Compound, Space group, Method, Result
Ce2ThO6, Immm, DFT (r2SCAN), conventional cell volume 248.9 Å³; number of formula units Z 2
Br₃Cs₂K, "P3̄m1, no. 164", PET-MAD-S 1.6 (machine-learned potential), conventional cell volume (6 atoms) 265.2 Å³
GeO₆Si₂, "C2, no. 5", DFT (PBE), conventional cell volume 238.3 Å³; number of formula units Z 2
GaIn₅N₅Sb, "P3m1, no. 156", DFT (r2SCAN), conventional cell volume 211.2 Å³; number of atoms in the cell 12
MnSe₂V, "R3m, no. 160", DFT (r2SCAN), "conventional cell volume (hexagonal axes, 12 atoms) 257.0 Å³"
O3-NaTiO2, R-3m, MACE-MPA-0 (machine-learned potential), "conventional cell volume (hexagonal axes, Z = 3) 131.3 Å³"
LiMg₂Sn, "F4̄3m, no. 216", DFT (r2SCAN), conventional cell volume (Z = 4) 336.3 Å³
LuRbS₂, "R3̄m, no. 166", DFT (LDA), conventional cell volume (hexagonal axes) 291.7 Å³; number of atoms in the cell 12
Au₆NbZn, "P4/mmm, no. 123", DFT (PBEsol), conventional cell volume 134.3 Å³; number of formula units Z 1; volume per atom 16.79 Å³
KNaTl2I4, P2/m, mBEEF, conventional cell volume (8 atoms) 345.8 Å³; volume per atom 43.22 Å³
α-Ge, -, DFT (PBE), conventional cell volume 190.8 Å³; number of atoms in the cell 8
GeO₆Th₂, "Ccce, no. 68", DFT (PBEsol), conventional cell volume 472.7 Å³; number of formula units Z 4
HoS₃Si, "R3̄, no. 148", r2SCAN+rVV10, conventional cell volume (hexagonal axes) 697.8 Å³; number of atoms in the cell 30
N₄O₂Ti₉, "C2/m, no. 12", DFT (r2SCAN), conventional cell volume (Z = 2) 338.1 Å³
Al₂Mg₂N₄Sr, "Cm, no. 8", DFT (PBEsol), conventional cell volume 221.5 Å³; number of atoms in the cell 18; volume per atom 12.31 Å³
ErK₃O₆Sb₂, "P3̄m1, no. 164", DFT (r2SCAN), conventional cell volume 221.6 Å³; number of atoms in the cell 12
Cs₂Hg₂I₄Br₂·H₂O, "Pc, no. 7", r2SCAN+rVV10, conventional cell volume (26 atoms) 863.2 Å³
BiLiO₆Te, "Imma, no. 74", PET-MAD-S 1.6+D3(BJ) (machine-learned potential), conventional cell volume 556.3 Å³; number of formula units Z 4
Zr2Br3Cl3, P-62m, r2SCAN+rVV10, conventional cell volume 230.8 Å³; number of formula units Z 1; volume per atom 28.85 Å³
ordered Cu₂Sb₀.₅As₀.₅, "P4mm, no. 99", DFT (PBEsol), conventional cell volume 88.92 Å³; number of atoms in the cell 6
Fe₁₁SiY, "C2/m, no. 12", DFT (r2SCAN), conventional cell volume 340.9 Å³; number of formula units Z 2
Ni₂Si, "P6̄2m, no. 189", r2SCAN+rVV10, conventional cell volume 95.39 Å³; number of formula units Z 3
Sc3HfC2Sb2, P3m1, DFT (r2SCAN), conventional cell volume 142.4 Å³; number of formula units Z 1
L12 AuNi₃, -, WC, conventional cell volume 48.48 Å³; number of atoms in the cell 4
PtV₂, "Fmmm, no. 69", DFT (PBEsol), conventional cell volume (Z = 4) 164.5 Å³
Al₂In₄N₃Sb₃, "P3m1, no. 156", r2SCAN+rVV10, conventional cell volume (Z = 1) 246.4 Å³
AgF₆FeRb₂, "I4/mmm, no. 139", PBE+U, conventional cell volume (Z = 2) 342.8 Å³
C₄HfTa₃, "Pm3̄m, no. 221", DFT (r2SCAN), conventional cell volume (Z = 1) 91.12 Å³; volume per atom 11.39 Å³
AlFe₃Pt₄, "Pmmm, no. 47", DFT (r2SCAN), conventional cell volume 112.2 Å³; number of formula units Z 1
CO₂-III, -, PET-MAD-S 1.6+D3(BJ) (machine-learned potential), conventional cell volume 169.6 Å³; number of formula units Z 4
HfMgPtZn, "F4̄3m, no. 216", revTPSS, conventional cell volume 264.3 Å³; number of atoms in the cell 16
CuBS2, I-42d, DFT (r2SCAN), conventional cell volume 225.0 Å³; number of formula units Z 4